Computed values

At the DFT (r2SCAN) level, the 119Sn Mössbauer spectrum of Au4SnP10 [R3m] shows an isomer shift against CaSnO3 or SnO2 (Sn) of 2.10 mm/s, a quadrupole splitting (Sn) of 0.71 mm/s, a field gradient Vzz (Sn) of -8.57 ×10²¹ V/m² and a field gradient's asymmetry (Sn) of 0.00.
At the r2SCAN+rVV10 shifted to the HSE06 gap level, Br6 Ce1 La1 [Amm2] shows a refractive index at long wavelengths of 1.89, an electronic permittivity of 3.58, a refractive index at 589 nm of 1.92, a birefringence at long wavelengths of 0.079, a birefringence at 589 nm of 0.084 and a Abbe number of 44.
At the r2SCAN+rVV10 level, Ga2 Se3 [C2/m] shows an electron mass (along b) of 0.18 m_e, an electron mass (at 2° from c) of 0.34 m_e and an electron mass (at 2° from the normal to the bc plane) of 1.5 m_e.
According to hybrid DFT (HSE06), Na3Y2(BO3)3 [Amm2] has a computed band gap of 5.7 eV.
According to r2SCAN+rVV10, SiBiP [P3m1] has a band centre from the Fermi level (filled shells, P 3p) of -3.82 eV.
According to DFT (r2SCAN), Ca1 In1 Nb1 O5 [C2/c] has an energy above hull of 144 meV/atom, a cohesive energy of 5.77 eV/atom and a density of 4.52 g/cm³.
At the DFT (r2SCAN) level, Be1 Cu2 Ge1 S4 [I-42m] (at 600 K) shows a lattice thermal conductivity of 4.0 W/(m K), an isotopically pure lattice thermal conductivity of 4.0 W/(m K), a lattice thermal conductivity in 100 nm grains of 2.4 W/(m K), a lattice thermal diffusivity of 1.7 mm²/s, an isochoric heat capacity of 2.32 MJ/(m³ K) and a heat capacity weighted anharmonic linewidth percent of frequency of 4.8.
At the DFT (r2SCAN) level, PdP2 [C2/c] shows a static dielectric constant of 20.